DFT results

With GGA-PBE, we obtain for Li2Sr2BN3 in R-3m, rhombohedral a net magnetization of 0.00 Bohr magnetons per atom.
With r2SCAN+rVV10, we obtain for CdIn2Te3 in P3m1, trigonal a net magnetization of 0.00 Bohr magnetons per atom.
Calculations on VTaSe4 in P-6m2, hexagonal (-1.6% isotropic strain within the (0001) plane) with PBE+D3(BJ) yield a net magnetization of 0.14 Bohr magnetons per atom.
Calculations on CaFe3O6 in R3, rhombohedral with r2SCAN+U yield a net magnetization of 0.40 Bohr magnetons per atom.